r2SCAN + SOC run on Ba4Sn3O10 (I4/mmm), electrons finished: Seebeck coefficient S at T = 600 K and doping concentration 1e+18 cm⁻³ = -460 μV K⁻¹, Seebeck coefficient S at T = 600 K and doping concentration 1e+19 cm⁻³ = -266 μV K⁻¹, Seebeck coefficient S at T = 600 K and doping concentration 1e+20 cm⁻³ = -97 μV K⁻¹